DFT results

Within DFT (PBE), K3Na2AlO4 [P4_2/nnm, #134] is found to have a net magnetic moment of 0.00 μB per formula unit. KInAl2Te4 [I422, #97] was studied in hybrid DFT (HSE06), where its net magnetic moment equals 0.00 μB per formula unit. Within DFT (r2SCAN), Gd2AuBi4 [P-4m2, #115] is found to have a net magnetic moment of 0.00 μB per formula unit. ZrVFe4 [F-43m] was studied in DFT (r2SCAN), where its net magnetic moment equals 5.91 μB per formula unit.